First-principles data

- LiN3 in C2/m: PBE+D3 polycrystalline shear modulus G 14.8 GPa, E (polycrystalline average) 39.5 GPa, Poisson's ratio of a randomly oriented polycrystal 0.332, elastic stiffness coefficient c11 68.4 GPa, elastic stiffness coefficient c12 21.0 GPa, elastic stiffness coefficient c13 16.2 GPa
- Fe3Cu5 in P2/m, at 4 GPa: DFT (PBEsol) (remark: doubtful) lattice constant a 5.067 angstrom, length of lattice vector b 3.456 angstrom, lattice constant c 5.082 angstrom, ρ 9.056 g/cm³, nearest-neighbor distance averaged over all atoms 2.455 angstrom, shortest bond length from Fe to its first coordination sphere 2.421 angstrom